1. CoNiTlCl6 [No. 149]: r2SCAN+U+rVV10 shifted to the HSE06 gap refractive index at 589 nm (across c) 2.16, refractive index at 589 nm (along c) 2.21